Computed values

Experimentally, Bi2WO6 (Pca21) has a density of 9.5 g/cm³.
Q: What does r2SCAN give for Bi2WO6 in C2/m?
A: The density is 9.31 g/cm³, the energy above competing phases is 22 meV/atom and the cohesive energy is 5.11 eV/atom.

Q: What does r2SCAN give for LuVSe4 in I41/amd, #141?
A: The density is 5.593 g/cm³, the mean distance to the nearest neighbour is 2.358 Å, the lattice constant a is 9.234 Å, the lattice constant c is 7.545 Å and the mean distance from the Se site to its first shell of neighbours is 2.253 Å.

Task: estimate the r2SCAN result for Ba2ZnSi in P63/mmc, #194.
Answer: density 4.09 g/cm³, energy above competing phases 30 meV/atom, cohesive energy 2.93 eV/atom and states at Fermi level 0.45 per eV per atom

Q: What does r2SCAN give for Ti2N2ICl in Pmmn, #59?
A: The density is 4.06 g/cm³, the energy above competing phases is 16 meV/atom and the states at Fermi level is 0.096 per eV per atom.

Task: estimate the r2SCAN result for CaOsSi3 in I4mm, #107.
Answer: density 6.01 g/cm³, cohesive energy 5.25 eV/atom and states at Fermi level 0.341 per eV per atom

Q: What does PBE give for Ho3NiPt2Ge3 in P-62m, #189?
A: The density is 11.35 g/cm³, the energy above competing phases is 53 meV/atom and the states at Fermi level is 0.34 per eV per atom.

Q: What does r2SCAN+U give for AgMnSbBr6 in Pnn2, #34?
A: The density is 4.77 g/cm³ and the energy above competing phases is 42 meV/atom.

Task: estimate the r2SCAN+rVV10 result for Ni3Cr2S6 in P-31m.
Answer: density 4.71 g/cm³ and cohesive energy 4.39 eV/atom

Task: estimate the r2SCAN+rVV10 result for LaInI4 in C2/m, #12.
Answer: density 4.63 g/cm³, energy above competing phases 82 meV/atom and cohesive energy 3.39 eV/atom

Q: What does r2SCAN give for Mg2CuAl3 in P63/mmc, #194?
A: The density is 3.18 g/cm³, the energy above competing phases is 15 meV/atom, the cohesive energy is 3.13 eV/atom and the states at Fermi level is 0.33 per eV per atom.

Task: estimate the r2SCAN+rVV10 result for CdCoTe2 in Pmc21, #26.
Answer: density 5.89 g/cm³, energy above competing phases 115 meV/atom and cohesive energy 3.05 eV/atom

Q: What does r2SCAN give for Li2BePCl in P4/nmm, #129?
A: The density is 2.03 g/cm³, the energy above competing phases is 16 meV/atom and the cohesive energy is 3.54 eV/atom.

Q: What does r2SCAN give for Ca8Sc2Pd30Ge5 in R-3m, #166?
A: The density is 8.24 g/cm³, the energy above competing phases is 30 meV/atom, the cohesive energy is 4.42 eV/atom and the states at Fermi level is 0.23 per eV per atom.

Task: estimate the optB86b-vdW result for LiYSn in P63mc.
Answer: density 5.22 g/cm³, energy above competing phases -57 meV/atom and states at Fermi level 0.22 per eV per atom

Task: estimate the r2SCAN+U+rVV10 result for CsMnI3 in P63/mmc.
Answer: density 4.77 g/cm³ and energy above competing phases -18 meV/atom

Task: estimate the r2SCAN result for KCuAlF6 in P4mm, #99.
Answer: density 3.40 g/cm³, energy above competing phases 45 meV/atom and cohesive energy 4.52 eV/atom

Task: estimate the r2SCAN result for Ta3Ni4Rh2Ga3 in I4/mmm, #139.
Answer: density 12.17 g/cm³, cohesive energy 5.63 eV/atom and states at Fermi level 0.44 per eV per atom

Q: What does PBE give for LuHfIr2 in Fm-3m?
A: The density is 16.72 g/cm³, the energy above competing phases is 49 meV/atom, the cohesive energy is 7.18 eV/atom and the states at Fermi level is 0.77 per eV per atom.

Q: What does r2SCAN give for InTiNbN4 in Ima2, #46?
A: The density is 6.00 g/cm³ and the cohesive energy is 5.50 eV/atom.

Task: estimate the r2SCAN result for CaMoN2 in P-6m2 (no spin).
Answer: density 6.09 g/cm³, cohesive energy 5.38 eV/atom and states at Fermi level 0.01 per eV per atom

Task: estimate the optB88-vdW result for Ca3PN in R-3, #148.
Answer: density 2.43 g/cm³

Task: estimate the PBE result for inverse perovskite Nd3PbN.
Answer: density 8.47 g/cm³, energy above competing phases -35 meV/atom and states at Fermi level 0.59 per eV per atom

Experimentally, AlSeBr (monoclinic, P21/m) has a density of 2.98 g/cm³.
Q: What does r2SCAN+D4 give for AlSeBr in Pmn21?
A: The density is 3.68 g/cm³ and the energy above competing phases is -29 meV/atom.

Task: estimate the PBEsol result for LiCu3S8 in R-3, #148.
Answer: density 3.98 g/cm³ and states at Fermi level 0.55 per eV per atom